Computed values

O vacancy in BaSi2O5 (Pnma) (site 8d at 0.09 0.04 0.76, in the growth that favours it most) was studied in r2SCAN with HSE06 band edges (remark: further charges may be stable), where its E_form at the VBM (q = +2) equals -5.68 eV, its E_form at the VBM (q = +1) equals -1.92 eV and its E_form at the VBM (q = 0) equals 1.03 eV.
Li on Cd's site in Cu2CdSiSe2S2 (C2) (in the growth that favours it most) was studied in r2SCAN with HSE06 band edges, where its E_form at the VBM (q = 0) equals 0.78 eV and its E_form at the VBM (q = -1) equals 0.87 eV.
Within r2SCAN with HSE06 band edges, a vacant germanium site in rhombohedral CuGeAsS (R3m, rhombohedral) (in the growth that favours it most) (remark: further charges may be stable) is found to have an E_form at the VBM (q = -2) of 2.20 eV.
Within r2SCAN with HSE06 band edges, interstitial H in HfAs2O7 (P21/c) (in the growth that favours it most) is found to have an E_form at the VBM (q = +1) of -2.48 eV, an E_form at the VBM (q = 0) of 2.08 eV and an E_form at the VBM (q = -1) of 5.39 eV.